NaMgSb (space group P4/nmm, no. 129) was studied in DD-r2SCANH with spin-orbit coupling, where its DD-r2SCANH minimum direct gap minus fundamental gap equals 0.14 eV.